Calculated properties

With DFT (r2SCAN), we obtain for d-type potassium copper fluoride a mass density of 4.00 g/cm^3, an energy above the convex hull of competing phases of -32 meV/atom and an atomization energy per atom of 3.87 eV per atom.
With DFT (r2SCAN), we obtain for Ca2EuWO6 (R3, No. 146) a mass density of 6.32 g/cm^3, an energy above the convex hull of competing phases of 28 meV/atom and an atomization energy per atom of 6.16 eV per atom.
With DFT (r2SCAN), we obtain for LuSeF (P4/nmm) a mass density of 8.99 g/cm^3, an energy above the convex hull of competing phases of 77 meV/atom and an atomization energy per atom of 5.62 eV per atom.
With DFT (r2SCAN), we obtain for Cs2ZnSiTe4 (C2, No. 5) a mass density of 4.38 g/cm^3, an energy above the convex hull of competing phases of -8 meV/atom and an atomization energy per atom of 2.87 eV per atom.
With r2SCAN+rVV10, we obtain for Rb2SnS2 (Pm, No. 6) a mass density of 3.41 g/cm^3, an energy above the convex hull of competing phases of 179 meV/atom and an atomization energy per atom of 3.22 eV per atom.
With DFT (r2SCAN), we obtain for LiScSiO4 (C2/m, No. 12) a mass density of 2.54 g/cm^3, an energy above the convex hull of competing phases of 183 meV/atom and an atomization energy per atom of 6.13 eV per atom.
Calculations on Rb2Sc2SnSe5 (P21/m) with r2SCAN+rVV10 yield a mass density of 4.26 g/cm^3, an energy above the convex hull of competing phases of 38 meV/atom and an atomization energy per atom of 4.26 eV per atom.
Calculations on sodium perchlorate (F-43m, No. 216) with DFT-PBE yield a mass density of 1.97 g/cm^3 and an atomization energy per atom of 2.95 eV per atom. Experiment gives NaClO4 (Cmcm) a cohesive energy of 2.818 eV per atom. Experiment gives NaClO4 (orthorhombic, Cmcm) a density of 2.5 g/cm³ (single crystal).
With r2SCAN+rVV10, we obtain for KMgSb (P4/nmm, No. 129) a mass density of 3.27 g/cm^3, an energy above the convex hull of competing phases of -128 meV/atom and an atomization energy per atom of 2.59 eV per atom.
With r2SCAN+rVV10, we obtain for TlAlAs2O6 (P312, No. 149) a mass density of 5.57 g/cm^3, an energy above the convex hull of competing phases of 15 meV/atom and an atomization energy per atom of 4.74 eV per atom.
With DFT (r2SCAN), we obtain for Sr2TcO4 (I4/mmm, No. 139) a mass density of 5.73 g/cm^3, an energy above the convex hull of competing phases of -19 meV/atom and an atomization energy per atom of 5.65 eV per atom.
Calculations on K3CuO2 (I4/mmm, No. 139) with r2SCAN+rVV10 yield a mass density of 2.84 g/cm^3, an energy above the convex hull of competing phases of 41 meV/atom and an atomization energy per atom of 3.28 eV per atom.
Calculations on VMnP8 (C2, No. 5) with r2SCAN+rVV10 yield a mass density of 3.87 g/cm^3, an atomization energy per atom of 4.04 eV per atom and a D(E_F) of 0.248 per eV per atom.
With r2SCAN+rVV10, we obtain for Pd2S3Cl (C2/m) a mass density of 4.82 g/cm^3, an energy above the convex hull of competing phases of 26 meV/atom and an atomization energy per atom of 3.65 eV per atom.
With DFT (r2SCAN), we obtain for LuRhPb (P-62m, No. 189) a mass density of 12.85 g/cm^3, an energy above the convex hull of competing phases of -21 meV/atom, an atomization energy per atom of 4.90 eV per atom and a D(E_F) of 0.56 per eV per atom.
With DFT (r2SCAN), we obtain for Li3NiNCl (Pmm2) a mass density of 2.54 g/cm^3, an atomization energy per atom of 3.50 eV per atom and a D(E_F) of 0.20 per eV per atom.